First-principles data

* triclinic SrGeO$_{3}$ in P$\bar{1}$, C$_{O}$ center, Wyckoff site 2i, x = 0.31, y = 0.63, z = 0.67: r2SCAN with HSE06 band edges (remark: further charges may be stable) number of unpaired electrons (q = +4) 0.00, number of unpaired electrons (q = +2) 0.00, number of unpaired electrons (q = +1) 1, number of unpaired electrons (q = -1) 1, number of unpaired electrons (q = -2) 0.00
* monoclinic RuAsTe in P2$_{1}$/c, Br$_{Te}$ center: r2SCAN with HSE06 band edges (remark: further charges may be stable) number of unpaired electrons (q = +1) 0.00, number of unpaired electrons (q = 0) 1
* HgBeSe2 in Pna21, interstitial Se: r2SCAN with HSE06 band edges number of unpaired electrons (q = +2) 0.00, number of unpaired electrons (q = +1) 1, number of unpaired electrons (q = 0) 0.00
* 2H-MoTe2 in P63/mmc, Re on Mo's site: r2SCAN+rVV10 with HSE06 band edges number of unpaired electrons (q = +1) 0.00, number of unpaired electrons (q = 0) 1, number of unpaired electrons (q = -1) 0.00
* rhombohedral Zn$_{4}$TeSe$_{3}$ in R3m, Se$_{Zn}$ center, site 3a: 0 0 0.49: r2SCAN+rVV10 with HSE06 band edges (remark: further charges may be stable) number of unpaired electrons (q = 0) 0.00, number of unpaired electrons (q = -1) 1, number of unpaired electrons (q = -2) 0.00
* monoclinic Mo$_{4}$ThRb$_{4}$O$_{16}$ in C2/c, Va$_{O}$ center, Wyck. 8f, x/a = 0.18, y/b = 0.29, z/c = 0.08: r2SCAN with HSE06 band edges (remark: further charges may be stable) number of unpaired electrons (q = +2) 0.00, number of unpaired electrons (q = +1) 1
* AlN, Y$_{Al}$ center: r2SCAN with HSE06 band edges number of unpaired electrons (q = +1) 1, number of unpaired electrons (q = 0) 0.00
* 1T-SnSe$_{2}$, Ni$_{Sn}$ center: r2SCAN+rVV10 with HSE06 band edges number of unpaired electrons (q = +2) 0.00, number of unpaired electrons (q = +1) 1, number of unpaired electrons (q = 0) 0.00, number of unpaired electrons (q = -1) 1
* tetragonal Cd$_{2}$TeSe in I$\bar{4}$2d, Se$_{Cd}$ center: r2SCAN+rVV10 with HSE06 band edges (remark: further charges may be stable) number of unpaired electrons (q = +2) 0.00, number of unpaired electrons (q = +1) 1, number of unpaired electrons (q = 0) 0.00, number of unpaired electrons (q = -2) 0.00
* hexagonal Li2O2 in P63/mmc, C on O's site: r2SCAN with HSE06 band edges (remark: further charges may be stable) number of unpaired electrons (q = +1) 1, number of unpaired electrons (q = 0) 0.00, number of unpaired electrons (q = -2) 0.00
* monoclinic Y$_{2}$Ba$_{2}$O$_{5}$ in C2/m, O$_{i}$ center: r2SCAN with HSE06 band edges (remark: further charges may be stable) number of unpaired electrons (q = 0) 0.00, number of unpaired electrons (q = -1) 1, number of unpaired electrons (q = -2) 0.00
* kyanite-type Al$_{2}$GeO$_{5}$, Ga$_{Ge}$ center, Wyckoff site 2i, x = 0.21, y = 0.7, z = 0.07: r2SCAN with HSE06 band edges (remark: further charges may be stable) number of unpaired electrons (q = 0) 1, number of unpaired electrons (q = -1) 0.00
* trigonal Cu$_{2}$BaGeS$_{4}$ in P3$_{1}$21, Va$_{Ba}$ center: r2SCAN with HSE06 band edges (remark: further charges may be stable) number of unpaired electrons (q = -1) 1, number of unpaired electrons (q = -2) 0.00
* BiBO3 in P21/c, C on O's site, site 4e at 0.43 0.61 0.33: r2SCAN with HSE06 band edges (remark: further charges may be stable) number of unpaired electrons (q = +3) 1, number of unpaired electrons (q = +2) 0.00, number of unpaired electrons (q = +1) 1, number of unpaired electrons (q = 0) 0.00, number of unpaired electrons (q = -2) 0.00
* triclinic TiMg$_{4}$N$_{4}$ in P$\bar{1}$, Va$_{N}$ center, Wyckoff site 2i, x = 0.34, y = 0.32, z = 0.53: r2SCAN with HSE06 band edges number of unpaired electrons (q = +3) 0.00, number of unpaired electrons (q = +2) 1, number of unpaired electrons (q = +1) 0.00, number of unpaired electrons (q = 0) 1
* triclinic Al$_{4}$Ba$_{3}$O$_{9}$ in P$\bar{1}$, La$_{Ba}$ center, Wyckoff site 2i, x = 0.18, y = 0.56, z = 0.15: r2SCAN with HSE06 band edges (remark: further charges may be stable) number of unpaired electrons (q = +1) 0.00, number of unpaired electrons (q = 0) 1
* monoclinic BaGeSiS$_{4}$ in P2$_{1}$/m, N$_{S}$ center, Wyckoff position 4f (0.29, 0.5, 0.59): r2SCAN+rVV10 with HSE06 band edges number of unpaired electrons (q = +1) 0.00, number of unpaired electrons (q = 0) 1, number of unpaired electrons (q = -1) 0.00
* double perovskite MoZnSr$_{2}$O$_{6}$ in I4/m, Va$_{Mo}$ center: r2SCAN with HSE06 band edges number of unpaired electrons (q = -6) 0.00
* tetragonal Cd$_{2}$HgMgS$_{4}$ in I$\bar{4}$2m, Eu$_{Hg}$ center: r2SCAN+rVV10 with HSE06 band edges number of unpaired electrons (q = +1) 6, number of unpaired electrons (q = 0) 7
* orthorhombic GaNdBaO$_{4}$ in P2$_{1}$2$_{1}$2$_{1}$, N$_{O}$ center, site 4a: 0.16 0.75 0.47: r2SCAN with HSE06 band edges number of unpaired electrons (q = +3) 2, number of unpaired electrons (q = +2) 1, number of unpaired electrons (q = +1) 0.00, number of unpaired electrons (q = 0) 1, number of unpaired electrons (q = -1) 0.00
* cubic SrN$_{2}$O$_{6}$ in Pa$\bar{3}$, F$_{O}$ center: r2SCAN with HSE06 band edges number of unpaired electrons (q = +1) 0.00, number of unpaired electrons (q = 0) 1, number of unpaired electrons (q = -1) 0.00
* rhombohedral DyOF in R$\bar{3}$m, O$_{F}$ center: r2SCAN with HSE06 band edges number of unpaired electrons (q = +2) 1, number of unpaired electrons (q = +1) 0.00, number of unpaired electrons (q = -1) 0.00
* NaS2 in I-42d, Br on S's site, site 16e at 0.03 0.25 0.3: r2SCAN with HSE06 band edges number of unpaired electrons (q = +1) 0.00, number of unpaired electrons (q = 0) 1, number of unpaired electrons (q = -1) 0.00
* spinel Al$_{2}$ZnS$_{4}$, S$_{Al}$ center: r2SCAN with HSE06 band edges number of unpaired electrons (q = +1) 0.00, number of unpaired electrons (q = 0) 1, number of unpaired electrons (q = -1) 0.00
* orthorhombic CoSbS$_{3}$ in Pnma, Co$_{i}$ center: r2SCAN with HSE06 band edges (remark: further charges may be stable) number of unpaired electrons (q = +1) 2
* 4H-SiC, Si$_{C}$ center, site 2a: 0 0 0.19: r2SCAN with HSE06 band edges number of unpaired electrons (q = +1) 1, number of unpaired electrons (q = 0) 0.00
* tetragonal Zn$_{2}$SeS in P$\bar{4}$m2, Se$_{i}$ center: r2SCAN with HSE06 band edges number of unpaired electrons (q = +2) 0.00, number of unpaired electrons (q = +1) 1, number of unpaired electrons (q = 0) 0.00
* M'-YTaO4 in P2/c, Ta on Y's site: r2SCAN with HSE06 band edges number of unpaired electrons (q = +2) 0.00, number of unpaired electrons (q = +1) 1, number of unpaired electrons (q = 0) 2, number of unpaired electrons (q = -1) 1, number of unpaired electrons (q = -2) 0.00, number of unpaired electrons (q = -3) 1
* NASICON-type NaSn$_{2}$P$_{3}$O$_{12}$ in R$\bar{3}$c, Cr$_{Sn}$ center: r2SCAN with HSE06 band edges number of unpaired electrons (q = +1) 1, number of unpaired electrons (q = 0) 2, number of unpaired electrons (q = -1) 3
* tetragonal VZnAgO$_{4}$ in I$\bar{4}$, Va$_{Zn}$ center: r2SCAN with HSE06 band edges (remark: further charges may be stable) number of unpaired electrons (q = -1) 1, number of unpaired electrons (q = -2) 0.00
* monoclinic TaMgLaSrO$_{6}$ in Pc, F$_{O}$ center, site 2a: 0.0 0.48 0.79: r2SCAN with HSE06 band edges (remark: further charges may be stable) number of unpaired electrons (q = +1) 0.00, number of unpaired electrons (q = 0) 1
* corundum-type In$_{2}$O$_{3}$ in R$\bar{3}$c, C$_{O}$ center: r2SCAN with HSE06 band edges (remark: further charges may be stable) number of unpaired electrons (q = +4) 0.00, number of unpaired electrons (q = +3) 1, number of unpaired electrons (q = +2) 0.00, number of unpaired electrons (q = -1) 1